DFT results

[r2SCAN+rVV10] IrV5Te12 (space group Cm): saturation magnetic polarisation J_s = 0.16 T, electron spin polarisation at ε_F = 18 %
[r²SCAN] NiPt6Ge (space group Fmmm): saturation magnetic polarisation J_s = 0.15 T, electron spin polarisation at ε_F = -22 %
[r2SCAN+rVV10] C28H24CoN6O8 (space group P-1): saturation magnetic polarisation J_s = 0.052 T
[r²SCAN] Ca11Re4O24 (space group I41): saturation magnetic polarisation J_s = 0.047 T, electron spin polarisation at ε_F = 87 %
[r²SCAN] Fe3CuN (space group Pm-3m): saturation magnetic polarisation J_s = 1.72 T, electron spin polarisation at ε_F = -74 % [observed: Fe3CuN (antiperovskite, Pm-3m): saturation magnetisation 0.504 T (300 K, 80 nm thick polycrystalline film; value depends on thickness)]
[r2SCAN+U] Y3Fe5O12 (space group Ia-3d): saturation magnetic polarisation J_s = 0.24 T [observed: saturation magnetisation 0.175 T (garnet, nominal value)]
[r²SCAN] Sc6IrSn2 (space group P-62m): saturation magnetic polarisation J_s = 0.13 T, electron spin polarisation at ε_F = 49 %
[r2SCAN+rVV10] Na2UNp2S6 (space group C2/m): saturation magnetic polarisation J_s = 0.42 T